## Ba₂Al₄GeSi₃ (#99)
r2SCAN meta-GGA results
B0: 51 GPa

## InB₃N₄ (#215)
DFT (PBE) results
B0: 262 GPa

## TiNbMo₂ (#10)
r2SCAN meta-GGA results
B0: 201 GPa

## GaSb, -2% biaxial strain in the (001) plane
DFT (PBEsol) results
B0: 58 GPa
measured: unstrained GaSb (F-43m): bulk modulus = 56.5 GPa

## ScInN₂ (#115), +1% biaxial strain in the (001) plane
DFT (PBEsol) results
B0: 137 GPa

## Heusler TiAu₂In
DFT (PBEsol) results
B0: 144 GPa

## Ag3Au2In5Se10 (C2)
r2SCAN+rVV10 results
B0: 39 GPa

## Y2AsP (P4/mmm)
DFT (PBEsol) results
B0: 87 GPa

## Sc3In2N5 (I4/mmm)
DFT (PBEsol) results
B0: 197 GPa

## LuCo₃B₂ (#191)
r2SCAN meta-GGA results
B0: 222 GPa

## Sc₂ThS₄ (#10)
r2SCAN meta-GGA results
B0: 80 GPa

## tetragonal HfO₂, no spin
r2SCAN meta-GGA results
B0: 201 GPa
measured: HfO2 (PbCl2 type, Pnma): bulk modulus = 340 GPa

## TmNi2Be3 (P6/mmm)
DFT (PBE) results
B0: 127 GPa

## HfRh (#63)
DFT (PBE) results
B0: 170 GPa

## Zn₂STe (#115), +3% biaxial strain in the (001) plane
DFT (PBEsol) results
B0: 56 GPa

## HfGeSi4N8 (I-4)
PET-OMat-S (machine-learned potential) results
B0: 211 GPa

## HfRu₃ (#221)
DFT (PBEsol) results
B0: 258 GPa

## CuGaAl (#166)
r2SCAN meta-GGA results
B0: 101 GPa

## Na₂PdAs₂ (#63)
r2SCAN+rVV10 results
B0: 32 GPa

## HfZrNb₂N₄ (#187)
r2SCAN meta-GGA results
B0: 296 GPa

## W3Re2 (R-3m)
r2SCAN meta-GGA results
B0: 344 GPa

## FeBe5 (F-43m), no spin
DFT (PBE) results
B0: 150 GPa

## Pd₆Tl₂B (#225)
r2SCAN meta-GGA results
B0: 146 GPa

## CoCuIn2 (Fm-3m)
PET-OMat-S (machine-learned potential) results
B0: 101 GPa